## NaLaS2 (space group P63mc)
r²SCAN+rVV10 results
unit cell volume: 204.8 Å³
number of formula units Z: 2

## HfTaNi6 (space group P-6m2)
DFT (PBEsol) results
unit-cell volume (Z = 1): 96.94 Å³